Calculated properties

- KAuCl2 in R-3m: GGA-PBEsol unit cell volume (hexagonal axes, 12 atoms) 452.0 Å³
- Tm2BeB3C2 in Pmc21, #26: r²SCAN volume of the conventional unit cell 170.7 Å³, number of atoms in the cell 16
- ZrBeSi in P63/mmc, #194: GGA-PBE unit cell volume (Z = 2) 87.53 Å³, volume per atom 14.59 Å³
- SrHfN2 in P4/nmm, #129: PET-OMat-S (machine-learned potential) volume of the unit cell 135.0 Å³, number of atoms in the cell 8
- Sb2Te in P4/nmm, #129: LDA unit-cell volume (6 atoms) 171.2 Å³
- half-Heusler yttrium palladium bismuthide: GGA-PBE volume of the conventional unit cell (12 atoms) 304.8 Å³, volume per atom 25.40 Å³
- Zr3VC4 in Pm-3m, #221: PW91 cell volume 96.74 Å³, number of formula units Z 1, volume per atom 12.09 Å³
- CaLaInO4 in I4mm, #107: GGA-PBE cell volume V 212.9 Å³, number of atoms in the cell 14, volume per atom 15.21 Å³
- LaB6 in Pm-3m: r²SCAN unit cell volume (7 atoms) 71.59 Å³, volume per atom 10.23 Å³
- osmium ditelluride in Pa-3, #205: r²SCAN cell volume (Z = 4) 267.2 Å³
- PtAu2 in P-3m1, #164: r²SCAN conventional cell volume (3 atoms) 50.13 Å³
- FeCuC5N6O in I4mm, #107: GGA-PBEsol volume of the conventional unit cell (Z = 2) 537.7 Å³